Computed values

Calculations on Ta3Nb2V (C2/m) with r²SCAN yield an electronic density of states at the Fermi level N(EF) of 1.13 per eV per atom. Calculations on VLaSi (P4/nmm) with r²SCAN yield an electronic density of states at the Fermi level N(EF) of 0.63 per eV per atom. Calculations on WLaN3 (Amm2) with r²SCAN yield an electronic density of states at the Fermi level N(EF) of 0.065 per eV per atom. With r²SCAN, we obtain for Au6LaBa2 (P6/mmm) an electronic density of states at the Fermi level N(EF) of 0.59 per eV per atom. Calculations on Zn2PtLaSi (Imm2) with r²SCAN yield an electronic density of states at the Fermi level N(EF) of 0.47 per eV per atom. Calculations on InBaK2As2 (Pmc2_1) with r²SCAN+rVV10 yield an electronic density of states at the Fermi level N(EF) of 0.22 per eV per atom. Calculations on Ir6NpU (P4/mmm) with r²SCAN yield an electronic density of states at the Fermi level N(EF) of 0.57 per eV per atom. Calculations on Sc2Fe5ZnB2 (P4/mbm) with r²SCAN yield an electronic density of states at the Fermi level N(EF) of 0.49 per eV per atom. With r²SCAN, we obtain for TaZr4Sc3N8 (R-3m) an electronic density of states at the Fermi level N(EF) of 0.28 per eV per atom. Calculations on Co2Er3Ge4 (C2/m) with r²SCAN yield an electronic density of states at the Fermi level N(EF) of 0.46 per eV per atom. With r²SCAN, we obtain for InV6Sb (Pm-3) an electronic density of states at the Fermi level N(EF) of 0.17 per eV per atom. Calculations on Y5Pd2Ga4 (Pbam) with r²SCAN yield an electronic density of states at the Fermi level N(EF) of 0.56 per eV per atom. Calculations on Y2RhIn (P4/mmm) with r²SCAN yield an electronic density of states at the Fermi level N(EF) of 0.55 per eV per atom. With r²SCAN, we obtain for Ti5GaS8 (Cm) an electronic density of states at the Fermi level N(EF) of 0.40 per eV per atom. With r²SCAN, we obtain for IrYPO (P4/nmm) an electronic density of states at the Fermi level N(EF) of 0.22 per eV per atom. Calculations on In4Ca9 (I4/m) with r²SCAN yield an electronic density of states at the Fermi level N(EF) of 0.80 per eV per atom. Calculations on IrCo4Sc5 (P4/mmm) with r²SCAN yield an electronic density of states at the Fermi level N(EF) of 0.25 per eV per atom. With r²SCAN, we obtain for Ni15RhAl4 (P4/mmm) an electronic density of states at the Fermi level N(EF) of 0.72 per eV per atom. Calculations on ZrPu3Rb4S8 (R-3m) with r²SCAN+rVV10 yield an electronic density of states at the Fermi level N(EF) of 0.54 per eV per atom. With r²SCAN, we obtain for Sc8CP3Se4 (R-3m) an electronic density of states at the Fermi level N(EF) of 0.36 per eV per atom. Calculations on AlPtMgLa (Amm2) with r²SCAN yield an electronic density of states at the Fermi level N(EF) of 0.52 per eV per atom. Calculations on Zr3Hf2Si4 (P2_1/c) with r²SCAN yield an electronic density of states at the Fermi level N(EF) of 0.48 per eV per atom. With r²SCAN+rVV10, we obtain for BiIn2Ba (Cmcm) an electronic density of states at the Fermi level N(EF) of 0.39 per eV per atom. Calculations on PtNb5Ti6 (Immm) with r²SCAN yield an electronic density of states at the Fermi level N(EF) of 1.45 per eV per atom.